Calculated properties

[r²SCAN] IrSnBiO6 (P-31c): bulk modulus = 136 GPa